| Compound | Space group | Theory | Magnetisation [T] | Spin polarisation at Fermi level [%] |
|---|---|---|---|---|
| BaPtAsO6 | P312, No. 149 | r2SCAN | 0.089 | -98 |
| Ni3Rh2Cu | Fddd, No. 70 | r2SCAN | 0.64 | -66 |